Calculated properties

Y4Ni3Ge12 (Pmm2) / r²SCAN / Y 4d PDOS at EF (states/eV/Y atom) 0.41 / Ni 3d PDOS at EF (states/eV/Ni atom) 0.27 / Ge 4s PDOS at EF (states/eV/Ge atom) 0.023 / Ge 4p PDOS at EF (states/eV/Ge atom) 0.17
monoclinic AsP₃ (Cm, monoclinic), positive charge carriers (holes) / r²SCAN + SOC (remark: The undoped crystal's own electrons and holes change the coefficient by 10 μV/K or more up to 10¹⁹ per cm³ at 300 K, up to 10²⁰ at 600 K and up to 10²⁰ at 900 K, and the second set's often at heavier doping and lower temperature too. Those values, of which some even have their sign reversed, hang on the gap, and on giving electrons and holes the same relaxation time. r2SCAN usually makes a gap too narrow. HSE06 gives these bands a gap of 0.55 eV) / thermoelectric power at 600 K and a carrier density of 1e+18 cm⁻³ -108 μV K⁻¹ / thermoelectric power at 600 K and a carrier density of 1e+19 cm⁻³ -37 μV K⁻¹ / thermoelectric power at 600 K and a carrier density of 1e+20 cm⁻³ 170 μV K⁻¹ / thermoelectric power at 600 K and a carrier density of 1e+21 cm⁻³ 50 μV K⁻¹
Tl2Ag2NpS4 (C2/m) / r²SCAN / hull distance 3 meV/atom / atomisation energy per atom 3.77 eV atom⁻¹ / ρ_calc 7.46 g/cm³ / ΔHf (incl. SOC) -0.815 eV atom⁻¹
monoclinic La₈RuGa₂ (C2/m, monoclinic) / r²SCAN / Fermi-level density of states 0.75 per eV per atom
orthorhombic RbNa₂AgBr₄ (Cmcm, orthorhombic) / r²SCAN+rVV10 / hull distance 35 meV/atom / atomisation energy per atom 3.00 eV atom⁻¹ / ρ_calc 3.93 g/cm³
LaCuSi (Immm) / r²SCAN / Re(ε) at 633 nm 6.0 / absorptive part ε2 of the complex permittivity for 633 nm light 14
Ga₂AsP (001)–ScPt interface / r²SCAN with HSE06 band edges (remark: this method failed its lab check) / electron injection barrier 0.79 eV / hole injection barrier 1.02 eV
tetragonal UOBr₃ (P4₂/mnm, tetragonal) / r²SCAN+rVV10 / V/N 29.7 Å3/atom
La4S2TeSeH4 (C2/m), +0.8% biaxial strain in the (001) plane / PBEsol / calculated Eg (direct) 1.881 eV
cubic Cr (Im-3m, cubic) / r²SCAN (remark: doubtful: two programs disagree under PBEsol) / imaginary part of the refractive index at 589 nm 4.105 / imaginary part of the refractive index at 193 nm 2.451
orthorhombic Li₂NH (Pnma, orthorhombic) / r²SCAN / hole mass along the b-axis 0.70 m₀ / m*h,∥c 5.4 m₀ / hole eff. mass (a direction) 7.1 m₀
NaNbS2 (P63/mmc), (10-10) surface, ending in S over NaNb / r²SCAN / surface energy σ 1.34 J/m^2
orthorhombic HfZrPd₂ (Amm2, orthorhombic) / r²SCAN / closest Hf–Pd contact distance 2.79 Å / closest Zr–Pd contact distance 2.79 Å
Ir2MoSi (P4/mmm) / r²SCAN / density of states at the Fermi level with spin-orbit coupling 0.25 per eV per atom
cubic ScIrSb (F-43m, cubic) / r²SCAN / closest Ir–Sb contact distance 2.73 Å / closest Sc–Ir contact distance 2.73 Å
melt-quenched amorphous Si₀.₇₆₃B₀.₂₃₇:H (7 at.% H, ρ = 2.265 g/cm³) / r²SCAN+rVV10 (remark: a learned potential made the glass) / tensile modulus 121.790 GPa / ⟨CN⟩ 4.320 / mean bond length 2.207 Å / energy of formation ΔEf 0.283 eV atom⁻¹ / scalar pressure -1.123 GPa
triclinic Ag₆Mo₁₀O₃₃ (P-1, triclinic), oxygen-site fluorine (F_O), 2i, frac. coords. 0.11 0.67 0.02, atomic μ fixed by the host's decomposition phases / r²SCAN with HSE06 band edges (remark: further charges may be stable) / formation energy for EF in the middle of the band gap 0.51 eV
orthorhombic Ta₄Pd₅Au (Cmmm, orthorhombic) / PBEsol / calculated band gap Eg 0.00 eV
hexagonal WSe₂ (P-6m2, hexagonal), electron carriers / r²SCAN + SOC (remark: The undoped crystal's own electrons and holes change the coefficient by 10 μV/K or more up to 10¹⁸ per cm³ at 900 K, and the second set's often at heavier doping and lower temperature too. Those values hang on the gap, and on giving electrons and holes the same relaxation time. r2SCAN usually makes a gap too narrow. HSE06 gives these bands a gap of 1.42 eV) / (S²σ/τ)_max at room temperature 18 ×10¹⁰ W/(m K² s) / (S²σ/τ)_max at T = 600 K 53 ×10¹⁰ W/(m K² s) / (S²σ/τ)_max at T = 900 K 83 ×10¹⁰ W/(m K² s)
tetragonal KAuTe₂ (P4/mbm, tetragonal) / r²SCAN+rVV10 shifted to the HSE06 gap / calculated onset energy in excess of the band gap Eg 0.45 eV / optical absorption edge at 10 μm⁻¹ (direct transitions only) 1.83 eV / η_max of an ideal 0.5 μm thick solar cell (direct transitions only) 20.7 %
tetragonal Pt₅SiAs (P4/mmm, tetragonal) / r²SCAN / Fermi-level density of states 0.57 per eV per atom
monoclinic Np(PO₄)Cl (C2/m, monoclinic) / r²SCAN shifted to the HSE06 gap / optical absorption edge at 1 μm⁻¹ (direct transitions only) 3.43 eV / calculated onset energy in excess of the band gap Eg 0.04 eV / optical absorption edge at 10 μm⁻¹ (direct transitions only) 4.50 eV / absorption coefficient at 589 nm from direct transitions 0.00 per μm / η_max of an ideal 0.5 μm thick solar cell (direct transitions only) 1.5 %
triclinic RbSbS₂ (P-1, triclinic) / r²SCAN+rVV10 / closest Sb–S contact distance 2.40 Å / closest Rb–S contact distance 3.26 Å
Ge_Si at the A-type NiSi₂/Si(111) interface, areal density 0.49 × 10¹⁴ cm⁻² / r²SCAN (remark: an idealized interface; this method failed its lab check) / energy of segregation from the silicon interior to the interface -0.01 eV / interface segregation energy with respect to a bulk-like site in NiSi₂ -0.47 eV / n-type SBH modulation by the interfacial dopant, relative to the undoped contact 0.00 eV
hexagonal Ti₆AuAs₂ (P-62m, hexagonal) / r²SCAN / bulk modulus B0 145 GPa
monoclinic KMgCl₃·6H₂O (C2/c, monoclinic) / r²SCAN / n(K 3p) per atom summed over filled states 6.0 / occupied K 3p band center relative to the valence band maximum -11.06 eV / n(O 2p) per atom summed over filled states 5.1 / occupied O 2p band center relative to the valence band maximum -3.25 eV / n(H 1s) per atom summed over filled states 0.4 / occupied H 1s band center relative to the valence band maximum -6.07 eV
monoclinic Mn₃O₅F (C2/m, monoclinic) / HSE06 / calculated single-spin-channel band gap 3.39 eV
monoclinic MnZrTiSe₄ (Cm, monoclinic) / r²SCAN / product of resistivity and electron mean free path along the least favourable axis 179 ×10⁻¹⁶ Ω m² / transport spin polarisation -82 %
monoclinic LaAg₃Si₂ (C2/m, monoclinic) / r²SCAN / lightness in the CIE L*a*b* color space 74 / CIELAB red-green coordinate a* 0.00 / CIELAB b* -2 / chroma C* 2
cubic ZrAgIn (F-43m, cubic) / PBEsol / bulk modulus B0 103 GPa
Hf2NbGe2 (P4/mbm) / r²SCAN / density of states at the Fermi level with spin-orbit coupling 0.37 per eV per atom
cubic MoMn₄Zn (F-43m, cubic) / r²SCAN / 450 nm reflectance 59 % / 550 nm reflectance 64 % / 633 nm reflectance 65 % / 650 nm reflectance 64 %